Computed values

Compound; Symmetry; Functional; Result
CsBaI3; Pnma; PET-OMat-S (machine-learned potential); "unit cell volume 1054 Å³; number of atoms in the cell 20"
Sn2TiGe3Se12; No. 1; DFT-r2SCAN; unit cell volume (Z = 1) 531.6 Å³
Sr2VO(PO4)2; Cc; r2SCAN+U; "unit cell volume 674.8 Å³; number of formula units Z 4"
rock-salt ScN; Fm-3m; vdW-DF2; "unit cell volume 97.07 Å³; number of formula units Z 4"
LaGa6; No. 221; DFT-PBEsol; "unit cell volume 196.4 Å³; number of atoms in the cell 7"
SrTa2As2O11; No. 8; DFT-HSE06; unit cell volume (Z = 2) 474.3 Å³
Ru2ZrGa; No. 225; DFT-PBEsol; "unit cell volume 241.0 Å³; number of formula units Z 4"
TiNbAlC; No. 164; DFT-PBE; "unit cell volume 114.7 Å³; number of formula units Z 2"
WSeTe; No. 164; PBE+D3(BJ); "unit cell volume 132.0 Å³; number of formula units Z 2"
cubic Cu3N; -; DFT-HSE06; "unit cell volume 55.66 Å³; number of atoms in the cell 4"
SnGeO4; P2; MACE-MPA-0 (machine-learned potential); "unit cell volume 295.8 Å³; number of formula units Z 3"
MgSn2O5; No. 63; DFT-r2SCAN; unit cell volume (32 atoms) 415.5 Å³